Computed values

Compound & Symmetry & System & Functional & Remark & Result \\
\hline
Sn$_{2}$TeSe$_{6}$ & C2/m, #12 & - & HSE06 & - & calculated smallest valence-to-conduction band gap at the same k-point 1.372 eV; harmonic average of the effective mass of holes over crystal directions 0.496 m₀ \\
ZnGa$_{2}$O$_{4}$(100)/Sr$_{3}$P$_{4}$(110) interface & - & - & r2SCAN+rVV10 & - & minimum interfacial distance 2.29 angstrom \\
Hf$_{5}$In$_{3}$ & Cmmm, #65 & - & PBEsol & - & volume per atom 21.0 Å3/atom \\
ZnTiSb(PO$_{4}$)$_{3}$ & R3c, #161 & - & r²SCAN & - & Ti quadrupolar coupling constant C$_{Q}$ (absolute value) 6.46 MHz; highest nuclear quadrupole resonance frequency of titanium 1.38 MHz; electric field gradient (EFG) V$_{zz}$ at antimony nuclei -15.6 ×10²¹ V/m²; asymmetry parameter of the electric field gradient at Sb 0.00; Sb quadrupolar coupling constant C$_{Q}$ (absolute value) 204 MHz; highest nuclear quadrupole resonance frequency of antimony 61.3 MHz \\
YRhSn & P$\bar{6}$2m, #189 & (0001) slab, Y$_{3}$Rh-terminated, with Rh$_{2}$Sn$_{3}$ beneath & r²SCAN & - & E$_{vac}$ − E$_{F}$ 3.06 eV \\
Mg$_{2}$Pd$_{3}$Ag$_{3}$ & Pmmm, #47 & - & r²SCAN & - & bare conduction-electron plasma energy E$_{p}$ 5.65 eV; lowest principal unscreened plasma frequency 5.45 eV; localised surface plasmon Q factor (−ε$_{1}$/ε$_{2}$) for 633 nm light 0.59; solar absorptance of an opaque sample 32 %; visible transmittance T$_{vis}$ at a film thickness of 10 nm 30 %; spectral width of the hyperbolic regime 0.00 eV \\
TlCeCu2F8 & I422 & - & HSE06 & - & calculated minimum vertical gap between the valence and conduction bands 1.92 eV \\
Mo2CrNiN & P4/mmm & - & PBEsol & - & E$_{form}$ -0.17 eV per atom \\
Ta$_{2}$VW$_{5}$ & I4/mmm, #139 & - & r²SCAN & - & 5d-projected electron count per Ta site in the occupied bands 4.1; DOS-weighted average of E − E$_{F}$ over occupied Ta 5d states -2.34 eV; 3d-projected electron count per V site in the occupied bands 3.8; DOS-weighted average of E − E$_{F}$ over occupied V 3d states -1.47 eV; 5d-projected electron count per W site in the occupied bands 5.0; DOS-weighted average of E − E$_{F}$ over occupied W 5d states -2.32 eV \\
HfCu$_{2}$Ag & Fm$\bar{3}$m, #225 & - & r²SCAN & - & L* value 72; CIE 1976 a* coordinate 19; colour coordinate b* 10; CIELAB chroma C* 21 \\
lanthanum yttrium oxide & Imma, #74 & electron transport & r2SCAN + spin-orbit coupling & - & Seebeck coefficient S at T = 900 K and doping concentration 1e+18 cm⁻³ -677 μV K⁻¹; Seebeck coefficient S at T = 900 K and doping concentration 1e+19 cm⁻³ -479 μV K⁻¹; Seebeck coefficient S at T = 900 K and doping concentration 1e+20 cm⁻³ -286 μV K⁻¹; Seebeck coefficient S at T = 900 K and doping concentration 1e+21 cm⁻³ -121 μV K⁻¹ \\
MgNiBi & P4/nmm, #129 & - & r²SCAN & - & imaginary part of the dielectric constant due to interband transitions at 0.5 eV 25; imaginary part of the dielectric constant due to interband transitions at 0.75 eV 25; imaginary part of the dielectric constant due to interband transitions at 1 eV 18; imaginary part of the dielectric constant due to interband transitions at 1.25 eV 9.9; imaginary part of the dielectric constant due to interband transitions at 1.5 eV 7.4; imaginary part of the dielectric constant due to interband transitions at 2 eV 10 \\
YCo$_{3}$Ni$_{2}$ & P6/mmm, #191 & - & r²SCAN & - & maximum on-site magnetic moment 1.87 Bohr magnetons; saturation magnetisation μ_0M_s 0.82 T; unsigned degree of spin polarisation at E$_{F}$ 68 %; ferromagnetic stabilization energy relative to the lowest competing magnetic order 26 meV per magnetic atom \\
ordered Sc$_{2}$Te$_{0.5}$Se$_{0.5}$ & P2$_{1}$/m, #11 & - & r²SCAN & - & magnon bandwidth 450 meV \\
Sc3PtGa5 & P-62m & - & r²SCAN & - & temperature coefficient of resistivity at 300 K 0.37 % per K; electrical resistivity at 77 K 3.7 μΩ cm; ρ$_{wire}$ (8 nm, 300 K, best of three axes) 36 μΩ cm; current-weighted carrier mean free path ℓ (300 K) 13 nm; Drude relaxation time at 300 K 26 fs; electron thermal conductivity k$_{e}$ at 300 K (WF law) 26 W/(m K) \\
Mg$_{3}$Rh$_{4}$Sb & R$\bar{3}$m, #166 & - & r²SCAN & - & Bader partial charge averaged over Mg sites 1.60 e; Bader partial charge averaged over Rh sites -1.30 e; Bader partial charge averaged over Sb sites 0.42 e \\
TiO$_{2}$(112) (I4$_{1}$/amd) grown on AgTcO$_{4}$(001) & - & - & r2SCAN+rVV10 with HSE06 band edges & - & hole barrier from TiO$_{2}$ into AgTcO$_{4}$ 0.180 eV; electron barrier from AgTcO$_{4}$ into TiO$_{2}$ 1.26 eV \\
Ni$_{2}$PtSi$_{4}$ & R$\bar{3}$m, #166 & - & r²SCAN & - & L* value 72; CIE 1976 a* coordinate 5; colour coordinate b* 2; CIELAB chroma C* 6 \\
CaYZn$_{2}$ & P4/mmm, #123 & - & r²SCAN & - & R(450 nm) 48 %; R(550 nm) 48 %; R(633 nm) 45 %; R(650 nm) 45 % \\
CdZn$_{6}$O$_{7}$ & Imm2, #44 & neutral vacancy on the oxygen sublattice (site 4 of 4), 28-atom cell, chemical potentials of the pure elements & PBEsol & - & ΔE$_{f}$ 2.67 eV \\
LaY5As6 & C2/m & +2% biaxial strain in the (010) plane, other dimensions held & r²SCAN & - & mean NN distance 2.946 angstrom; distance from arsenic to the closest atom in its first coordination shell 2.922 angstrom; longest center-to-vertex distance in the As coordination polyhedron 3.063 angstrom \\
NiPt$_{2}$Cu & I4/mmm, #139 & - & r2SCAN + spin-orbit coupling & - & magnetocrystalline anisotropy K -3.46 MJ/m³; magnetocrystalline anisotropy energy -1.2 meV per magnetic atom; spin magnetisation 0.36 T \\
CoRuS2 & P-4m2 & - & r2SCAN+rVV10 & - & electric field gradient (EFG) V$_{zz}$ at cobalt nuclei -0.49 ×10²¹ V/m²; asymmetry parameter of the electric field gradient at Co 0.00; Co quadrupolar coupling constant C$_{Q}$ (absolute value) 5.01 MHz; highest nuclear quadrupole resonance frequency of cobalt 1.07 MHz; electric field gradient (EFG) V$_{zz}$ at ruthenium nuclei 0.78 ×10²¹ V/m²; asymmetry parameter of the electric field gradient at Ru 0.00 \\
Ti$_{2}$WAl$_{3}$ & P2/m, #10 & - & r²SCAN & - & near-Fermi-level density of states (DOS, window half-width ≈ 0.4 eV) 0.580 states/eV per atom; highest phonon frequency at q = 0 for the cell used in the calculation 363.1 cm⁻¹ \\
Ag2AlBO4 & I-4 & - & HSE06 & - & calculated minimum vertical gap between the valence and conduction bands 2.87 eV; calculated fundamental gap including spin–orbit effects 2.44 eV \\
monoclinic sodium manganese scandium telluride (Na2MnScTe4) & P2/m & - & r2SCAN+rVV10 & - & Sc quadrupolar coupling constant C$_{Q}$ (absolute value) 2.81 MHz; highest nuclear quadrupole resonance frequency of scandium 0.587 MHz \\
Sc$_{3}$AlO$_{6}$ & R$\bar{3}$, #148 & temperature: 300 & Boltzmann equation in PBEsol & - & average lattice thermal conductivity at 300 K from the Boltzmann transport equation (PBEsol) 16.42 W/(m K); PBEsol Boltzmann-transport lattice thermal conductivity κ$_{l}$ along the lowest-κ direction at 300 K 14.86 W/(m K); PBEsol-BTE phonon thermal conductivity anisotropy factor (maximum/minimum) at T = 300 K 1.16; mean relative phonon linewidth at 300 K (BTE, PBEsol) 1.17 %; κ$_{C}$/(κ$_{P}$ + κ$_{C}$) at T = 300 K (PBEsol phonon BTE) 4.59 % \\
CaSc$_{2}$Ni$_{2}$ & P4/mbm, #127 & - & r²SCAN & - & ε′(633 nm) -0.31; optical dielectric constant (imaginary part, 633 nm) 17 \\
RbBiCr$_{4}$O$_{14}$ & P2$_{1}$/c, #14 & rubidium antisite on the bismuth site & r2SCAN with HSE06 band edges & further charges may be stable & (0/2-) transition level above the valence band 1.23 eV; (0/2-) transition level below the conduction band 2.19 eV \\
Rb$_{2}$HgSe$_{2}$ & I4/mmm, #139 & - & PBEsol & - & ε(0) 6.2 \\
ScAlPAs & Cc, #9 & - & PBEsol & - & lowest Γ-point phonon frequency excluding acoustic modes (imaginary reported as negative) 84.50 cm⁻¹; mean electronic dielectric constant ε$_{∞}$ 9.772; static refractive index n(0) averaged over directions 3.126 \\
Ga(010) in contact with BaF$_{2}$(111) & - & - & r2SCAN+rVV10 & this method failed a lab check: a work of adhesion's change between two substrates & separation work 0.36 J m⁻²; metal–substrate work of adhesion W$_{a}$ (not exceeding 2σ_metal) 0.36 J m⁻²; contact angle θ 137 ° \\